formula, symmetry, theory, N(E_F) [per eV per atom]
Fe3Co2Pt3, Immm, r²SCAN, 0.66
RhMnO4, "I4_1md, No. 109", r2SCAN+U, 0.12